* hexagonal Fe3GeZr2 (space group P6_3/mmc): DFT-r2SCAN unit-cell volume 180.8 Å³, number of atoms in the cell 12, volume per atom 15.07 Å³
* MnP-type PdGe (space group Pnma): DFT-PBEsol unit cell volume 126.5 Å³, number of atoms in the cell 8, volume per atom 15.81 Å³
* tetragonal spinel CoMn2O4: DFT-r2SCAN volume of the conventional unit cell (28 atoms) 298.2 Å³
* orthorhombic GaHo3S6 (space group Cmc2_1): r2SCAN+rVV10 unit cell volume (40 atoms) 886.4 Å³, volume per atom 22.16 Å³
* orthorhombic ZnSnN2 (space group Pna21): LAK volume of the unit cell (Z = 4) 223.1 Å³, volume per atom 13.95 Å³
* monoclinic KLaO6Ru2 (space group C2/m): DFT-PBEsol volume of the unit cell (20 atoms) 334.5 Å³
* monoclinic Br4NaNd (space group P2/c): r2SCAN+rVV10 unit-cell volume (Z = 2) 395.8 Å³, volume per atom 32.98 Å³
* kagome-staircase Ni3O8V2: DFT-HSE06 conventional cell volume 555.4 Å³, number of formula units Z 4, volume per atom 10.68 Å³
* SrMgAl2Ge2 (space group P-3m1): DFT-r2SCAN conventional cell volume 129.6 Å³, number of formula units Z 1
* Y2Sc3Al2InN8 (space group Pmm2): DFT-PBE unit-cell volume 190.1 Å³, number of formula units Z 1
* tetragonal Gd2HSi2Zn (space group P4/mbm): DFT-r2SCAN volume of the unit cell 206.4 Å³, number of atoms in the cell 12
* rhombohedral BiI6InNa2 (space group R3): DFT-PBEsol unit-cell volume (hexagonal axes) 1212 Å³, number of atoms in the cell 30